Computed values

We ran r²SCAN+U on TaVO<sub>4</sub> [P2/c, #13] (remark: without LO-TO splitting) and found that its highest Γ-point phonon frequency is 828 1/cm. We ran PBEsol+D3(BJ) on AgAuS<sub>2</sub> [C2/m, #12] ((010) biaxial strain, ε = +2.25%) and found that its reflectance R at λ = 589 nm is 52.29 %, its refractive index at a wavelength of 589 nm is 2.485, its extinction coefficient κ (λ = 589 nm) is 2.948, its refractive index at a wavelength of 193 nm is 1.436 and its extinction coefficient κ (λ = 193 nm) is 2.015. We ran HSE06 on BaTh(PO₄)₂ [C2/c, monoclinic] and found that its calculated minimum direct energy gap is 7.50 eV, its calculated band gap including spin-orbit coupling is 7.46 eV and its calculated minimum direct band gap with spin-orbit coupling is 7.46 eV. When electrons in AuBr [P42/ncm] is calculated with HSE06 + spin-orbit coupling, the thermoelectric power (TEP) at 900 K with doping of 1e+18 per cubic centimetre is -711 μV/K, the thermoelectric power (TEP) at 900 K with doping of 1e+19 per cubic centimetre is -514 μV/K, the thermoelectric power (TEP) at 900 K with doping of 1e+20 per cubic centimetre is -323 μV/K and the thermoelectric power (TEP) at 900 K with doping of 1e+21 per cubic centimetre is -158 μV/K. When a (100)-oriented SrLaRh<sub>4</sub> surface [F-43m, #216] (terminated by Sr over 2 Rh) is calculated with r²SCAN, the vacuum work function is 2.44 eV. When scheelite-type SrZnF<sub>4</sub>(112) grown on cubic silicon(111), coincidence cell 2 is calculated with r²SCAN+rVV10, the shortest interatomic distance across the interface is 1.66 Å. We ran r²SCAN+rVV10 on Ac<sub>4</sub>NiRhBr<sub>2</sub> [P2/m, #10] and found that its ε<sub>2</sub>^inter(3 eV) is 8.5 and its ε<sub>2</sub>^inter(5 eV) is 4.3. We ran r²SCAN+U+rVV10 on Mn<sub>5</sub>(TeO<sub>3</sub>)<sub>4</sub>Cl<sub>2</sub> [P2<sub>1</sub>/c, #14] and found that its calculated minimum direct energy gap is 2.89 eV and its calculated band gap including spin-orbit coupling is 2.82 eV. We ran r²SCAN on Zr<sub>3</sub>MoC<sub>4</sub> [R-3m, #166] and found that its magnetization M is 0.00 Bohr magnetons per atom. We ran r²SCAN+rVV10 on MgSi<sub>2</sub>O<sub>5</sub> [Cmcm, #63] and found that its calculated minimum direct band gap is 5.742 eV. We ran r²SCAN on CaHgPb [P6<sub>3</sub>/mmc, #194] and found that its DOS at E<sub>F</sub> is 0.31 per eV per atom. When M-yttrium tantalate is calculated with LAK (remark: doubtful: it includes the strain energy of another functional's geometry), the energy per atom referenced to the P2/c structure is 1.84 meV per atom. When conduction-band electrons in Ba<sub>3</sub>YInS<sub>6</sub> [R-3c, #167] is calculated with r²SCAN + spin-orbit coupling, the thermoelectric power (TEP) at 300 K with doping of 1e+18 per cubic centimetre is -475 μV/K, the thermoelectric power (TEP) at 300 K with doping of 1e+19 per cubic centimetre is -285 μV/K and the thermoelectric power (TEP) at 300 K with doping of 1e+20 per cubic centimetre is -152 μV/K. We ran PET-OMat-S (machine-learned potential) on Cu2ZnZrSe4 [Fmm2] and found that its volume per atom is 23.6 A^3/atom. When a lanthanum monosulfide contact on 4H-SiC(000-1) is calculated with r²SCAN with HSE06 band edges (remark: this method failed its lab check), the electron Schottky barrier is 2.18 eV and the hole Schottky barrier is 0.96 eV. When LiN3 [R-3m] (+2.25% shear strain between [0001] and [1-100]) is calculated with HSE06, the calculated bandgap is 4.76 eV.